| formula | symmetry | method | result |
|---|---|---|---|
| Mg4PdSn3 | P4/mmm | DFT-r2SCAN | energy above the ground-state hull 113 meV/atom; cohesive energy Ec 2.83 eV/atom; Fermi-level density of states 0.32 per eV per atom; unrenormalised electronic heat capacity coefficient 6.08 mJ/(mol K²); calculated density 5.44 g/cm3; formation energy per atom including spin-orbit coupling -0.237 eV/atom |
| V2Mg2CuO8 | P21/c, #14 | DFT-r2SCAN | 50 K vibrational entropy 8 J/(mol K); 100 K vibrational entropy 43 J/(mol K); 200 K vibrational entropy 134 J/(mol K); 298 K vibrational entropy 218 J/(mol K); 600 K vibrational entropy 407 J/(mol K); 1000 K vibrational entropy 562 J/(mol K) |
| AuPdTa3 | I4mm, #107 | DFT-r2SCAN | energy above the ground-state hull 0.0 meV/atom; cohesive energy Ec 6.53 eV/atom; Fermi-level density of states 0.54 per eV per atom; unrenormalised electronic heat capacity coefficient 6.40 mJ/(mol K²); calculated density 16.42 g/cm3; formation energy per atom including spin-orbit coupling -0.267 eV/atom |
| AcHICl | R3m, #160 | r2SCAN+rVV10 | 50 K vibrational entropy 24.4 J/(mol K); 100 K vibrational entropy 58.8 J/(mol K); 200 K vibrational entropy 104.8 J/(mol K); 298 K vibrational entropy 135.2 J/(mol K); 600 K vibrational entropy 194.8 J/(mol K); 1000 K vibrational entropy 243.2 J/(mol K) |
| PtCu6Zn2 | C2/m | DFT-r2SCAN | energy above the ground-state hull 27 meV/atom; cohesive energy Ec 3.71 eV/atom; Fermi-level density of states 0.27 per eV per atom; unrenormalised electronic heat capacity coefficient 5.67 mJ/(mol K²); calculated density 10.57 g/cm3; formation energy per atom including spin-orbit coupling -0.148 eV/atom |
| SnBa4Sb | I41/amd, #141 | DFT-r2SCAN | energy above the ground-state hull 25 meV/atom; cohesive energy Ec 3.24 eV/atom; Fermi-level density of states 0.33 per eV per atom; unrenormalised electronic heat capacity coefficient 4.62 mJ/(mol K²); calculated density 4.53 g/cm3; formation energy per atom including spin-orbit coupling -0.920 eV/atom |
| InMgGd | P-62m, #189 | DFT-r2SCAN | energy above the ground-state hull 0.0 meV/atom; cohesive energy Ec 3.20 eV/atom; Fermi-level density of states 0.15 per eV per atom; unrenormalised electronic heat capacity coefficient 1.02 mJ/(mol K²); calculated density 6.32 g/cm3 |
| Pd3NiTi | C2/m, #12 | DFT-r2SCAN | energy above the ground-state hull 97 meV/atom; cohesive energy Ec 4.76 eV/atom; Fermi-level density of states 0.54 per eV per atom; unrenormalised electronic heat capacity coefficient 6.40 mJ/(mol K²); calculated density 10.06 g/cm3 |
| NiGe | P4/nmm, #129 | PBEsol+DMFT | coefficient of the T-linear term in the electronic heat capacity 1.672 mJ/(mol K²) |
| Pd2Ta | I4/mmm, #139 | r2SCAN, harmonic, at constant volume | harmonic heat capacity CV at 298 K (r2SCAN) 72.0 J/(mol K) |
| HfGeSe | P4/nmm, #129 | DFT-r2SCAN | CV,m at 50 K 20.1 J/(mol K); CV,m at 100 K 49.2 J/(mol K); CV,m at 200 K 66.9 J/(mol K); CV,m at 298 K 71.1 J/(mol K); CV,m at 600 K 73.8 J/(mol K); CV,m at 1000 K 74.4 J/(mol K) |
| CdCu2SiTe2Se2 | Fmm2, #42 | r2SCAN+rVV10 | 50 K vibrational entropy 52.0 J/(mol K); 100 K vibrational entropy 126.4 J/(mol K); 200 K vibrational entropy 236.8 J/(mol K); 298 K vibrational entropy 309.6 J/(mol K); 600 K vibrational entropy 444.8 J/(mol K); 1000 K vibrational entropy 545.6 J/(mol K) |
| FeY3Sb | Pm-3m, #221 | PBEsol+DMFT | coefficient of the T-linear term in the electronic heat capacity 13.995 mJ/(mol K²) |
| Ga4MgYb | P-6m2, #187 | DFT-r2SCAN | energy above the ground-state hull 0.0 meV/atom; cohesive energy Ec 2.97 eV/atom; Fermi-level density of states 0.22 per eV per atom; unrenormalised electronic heat capacity coefficient 3.12 mJ/(mol K²); calculated density 6.96 g/cm3; formation energy per atom including spin-orbit coupling -0.455 eV/atom |
| Mn2Co5SiB2 | P4/mbm | DFT-r2SCAN | energy above the ground-state hull 14 meV/atom; cohesive energy Ec 5.07 eV/atom; Fermi-level density of states 0.41 per eV per atom; unrenormalised electronic heat capacity coefficient 9.7 mJ/(mol K²); calculated density 7.66 g/cm3 |
| Ni2CoCr | Pmmn, #59 | DFT-r2SCAN | energy above the ground-state hull 96 meV/atom; cohesive energy Ec 4.30 eV/atom; Fermi-level density of states 0.90 per eV per atom; unrenormalised electronic heat capacity coefficient 8.48 mJ/(mol K²); calculated density 8.63 g/cm3 |